DFT results

Compound & Symmetry & System & Functional & Remark & Result \\
\hline
Ga$_{4}$Au$_{2}$Ca$_{3}$(001) slab & C2/m & outermost layer CaGa, subsurface Au & DFT (r2SCAN) & - & electron work function 3.3 eV \\
MnHgS$_{2}$ & I-42d & - & DFT (r2SCAN) & - & cell volume per atom 24 A^3/atom \\
AlZr$_{4}$C$_{2}$Se & P-6m2 & - & DFT (r2SCAN) & - & elastic tensor component C$_{11}$ 285 GPa; elastic tensor component C$_{12}$ 70.1 GPa; elastic tensor component C$_{13}$ 76.5 GPa; elastic tensor component C$_{33}$ 263 GPa; elastic tensor component C$_{44}$ 111 GPa \\
HfCu$_{2}$Sr$_{2}$S$_{5}$ & C2/m & - & DFT (r2SCAN) & - & vibrational Helmholtz free energy at 50 K 32 meV atom⁻¹; vibrational Helmholtz free energy at 100 K 28 meV atom⁻¹; vibrational Helmholtz free energy at 200 K 9 meV atom⁻¹; vibrational Helmholtz free energy at 298 K -21 meV atom⁻¹; vibrational Helmholtz free energy at 600 K -156 meV atom⁻¹; vibrational Helmholtz free energy at 1000 K -394 meV atom⁻¹ \\
Ca7Cd4Sb4Te5 & P-3m1 & - & G0W0 with spin-orbit coupling & - & calculated VBM–CBM gap 1.2 eV \\
Ru$_{5}$Ta$_{3}$B$_{2}$ & P4/mbm & - & DFT (r2SCAN) & - & interband ε$_{2}$ at 0.5 eV 3.2; interband ε$_{2}$ at 0.75 eV 4.5; interband ε$_{2}$ at 1 eV 9.1; interband ε$_{2}$ at 1.25 eV 17; interband ε$_{2}$ at 1.5 eV 20; interband ε$_{2}$ at 2 eV 25 \\
AlCuIrMg$_{3}$Y$_{3}$ & P-6 & - & DFT (r2SCAN) & - & Drude plasma energy ħΩ_p 3.23 eV; rms electron group velocity at E$_{F}$ 3.22 ×10⁵ m/s; λ × ρ$_{0}$ 18.5 ×10⁻¹⁶ Ω m²; smallest principal plasma frequency 2.55 eV; maximum plasma energy ħω_p 4.27 eV; best-axis ρλ 10.9 ×10⁻¹⁶ Ω m² \\
BaSrPdAg & Amm2 & -1% biaxial strain in the (001) plane & DFT (r2SCAN) & without LO-TO splitting & highest optical phonon frequency at Γ 122 cm⁻¹ \\
Ca2(O2)Br2 & C2/m & - & r²SCAN+rVV10 & - & O–O nearest-neighbor distance 1.50 Å; minimum Ca–O interatomic distance 2.39 Å; minimum Ca–Br interatomic distance 2.84 Å \\
La3UO6Cl3 & P63/m & - & DFT (r2SCAN) & - & mean on-site interatomic force constant (IFC) for La 147 N/m; mean on-site interatomic force constant (IFC) for U 565 N/m; mean on-site interatomic force constant (IFC) for O 156 N/m; mean on-site interatomic force constant (IFC) for Cl 59 N/m \\
Au$_{2}$Yb & I4/mmm & - & DFT (r2SCAN) & - & modulus of elasticity in shear 31.0 GPa; Young's modulus of elasticity 83.2 GPa; lateral contraction ratio ν 0.34; density ρ 15.1 g cm⁻³; bulk modulus under hydrostatic loading 85.8 GPa; universal elastic anisotropy (A$_{U}$) 0.91 \\
Al$_{5}$Cu$_{6}$Ca & Fddd & - & DFT (r2SCAN) & - & interband ε$_{2}$ at 0.5 eV 82; interband ε$_{2}$ at 0.75 eV 58; interband ε$_{2}$ at 1 eV 51; interband ε$_{2}$ at 1.25 eV 38; interband ε$_{2}$ at 1.5 eV 30; interband ε$_{2}$ at 2 eV 24 \\
Al$_{3}$AgSc$_{3}$Ge$_{2}$ & P-62m & - & PET-OMAD-S (machine-learned potential) & - & cell volume per atom 18 A^3/atom \\
C13H14N6O6 & P-1 & - & r²SCAN+rVV10 & - & mean net atomic charge of C from Bader analysis 0.86 e; mean net atomic charge of H from Bader analysis 0.21 e; mean net atomic charge of O from Bader analysis -1.24 e; mean net atomic charge of N from Bader analysis -1.11 e \\
NbCa$_{2}$O$_{3}$N & Cmc2$_{1}$ & - & DFT (r2SCAN) & - & mean on-site interatomic force constant (IFC) for Ca 141 N/m; mean on-site interatomic force constant (IFC) for Nb 523 N/m; mean on-site interatomic force constant (IFC) for O 172 N/m; mean on-site interatomic force constant (IFC) for N 273 N/m \\
Ir$_{6}$Zr$_{2}$B & Fm-3m & - & DFT (r2SCAN) & - & modulus of elasticity in shear 154 GPa; Young's modulus of elasticity 392 GPa \\
Li3SbO4 & P2/c & W on Sb's site & r²SCAN with HSE06 band edges & - & unpaired electron number in the q = +1 state 0.00; unpaired electron number in the q = 0 state 1; unpaired electron number in the q = -1 state 0.00 \\
ScRuBi$_{2}$O$_{6}$ & P4/mmm & - & mTASK & - & density of states N(E) averaged over approximately E$_{F}$ ± 0.2 eV 0.248 states/eV per atom; spin polarization near E$_{F}$ -78.52 %; largest local magnetic moment (spin contribution) 1.118 Bohr magnetons \\
Ga$_{4}$HgP$_{4}$Se(11-20) slab & R3m & 3.9 Å thick film & PET-OMat-S (machine-learned potential) & - & surface energy 0.4 J m-2 \\
TiNb3Ga2C2 & P3m1 & - & DFT (r2SCAN) & - & bulk resistivity at room temperature 32 uOhm cm \\
V$_{2}$Ca$_{3}$O$_{8}$ & R-3m & electrons in the conduction band & r²SCAN + spin-orbit coupling & - & maximum power factor per unit relaxation time (PF/τ) at 300 K 15 ×10¹⁰ W/(m K² s); maximum power factor per unit relaxation time (PF/τ) at 600 K 20 ×10¹⁰ W/(m K² s); maximum power factor per unit relaxation time (PF/τ) at 900 K 21 ×10¹⁰ W/(m K² s) \\
InTcFe$_{2}$ & I4/mmm & - & DFT (r2SCAN) & - & density ρ 8.97 g cm⁻³; decomposition energy (negative if stable) 65 meV atom⁻¹; crystal binding energy relative to isolated atoms 4.47 eV per atom; total DOS at the Fermi energy 0.57 per eV per atom \\
RaCuCmO$_{2}$(BO$_{3}$) & P4bm & - & r²SCAN+U & - & largest sphere-integrated spin magnetic moment 6.52 Bohr magnetons; average spin splitting in the highest 1 eV of occupied states 0.010 eV; average spin splitting in the lowest 1 eV of unoccupied states 0.012 eV; energy difference E$_{non}$-AM − E$_{AM}$ between the most stable non-altermagnetic and altermagnetic orders 0.0 meV per magnetic atom \\
orthorhombic NbSrO$_{3}$ & - & - & r²SCAN, for the best-conducting or the mean polarisation & - & lowest plasmon energy ħω_p (highest-conductivity or averaged polarization) 2.22 eV \\